r²SCAN predicts that Cs2AlCl5 (I4mm) has a cell volume V (16 atoms) of 551.4 Å³. r2SCAN+rVV10 predicts that DySbTe2Se (R-3m) has a cell volume V (hexagonal axes, 30 atoms) of 947.7 Å³. PET-MAD-S 1.6 (machine-learned potential) predicts that Ge5CSi10 (P1) has a cell volume V (16 atoms) of 310.2 Å³. rVV10 predicts that ordered Sn0.25Ge0.75Se (Cm) has a cell volume V of 483.2 Å³ and a number of atoms in the cell of 16. r²SCAN gives SiGe (R3) a cell volume V (hexagonal axes) of 465.9 Å³ and a number of atoms in the cell of 24. r²SCAN predicts that ordered Ta0.5Nb1.5S5 (P1) has a cell volume V (14 atoms) of 315.3 Å³ and a volume per atom of 22.52 Å³. r²SCAN gives Y3AlN (Pm-3m) a cell volume V of 108.5 Å³ and a number of formula units Z of 1. rVV10 predicts that antimony triiodide (P-31m) has a cell volume V (Z = 2) of 331.9 Å³. GGA-PBE gives Ba3ErVS6 (R-3c) a cell volume V (hexagonal axes) of 1690 Å³ and a number of atoms in the cell of 66. GGA-PBEsol predicts that Cd4Hg2SeS5 (P3m1) has a cell volume V (12 atoms) of 305.5 Å³. HSE06 gives BaDy2PdO5 (P4/mbm) a cell volume V (Z = 2) of 247.1 Å³. GFN1-xTB (tight binding) gives wurtzite gallium phosphide a cell volume V of 90.13 Å³ and a number of atoms in the cell of 4. GGA-PBEsol gives MoRh4Cu (I422) a cell volume V (12 atoms) of 169.4 Å³. r²SCAN gives Ca2Pt5Si2 (P4/mmm) a cell volume V (9 atoms) of 153.8 Å³. r²SCAN gives In2AlGaO6 (R3) a cell volume V (hexagonal axes) of 317.7 Å³ and a number of atoms in the cell of 30. Stillinger-Weber (force field) predicts that CdZn5Se3Te3 (P3m1) has a cell volume V of 315.3 Å³, a number of formula units Z of 1 and a volume per atom of 26.27 Å³.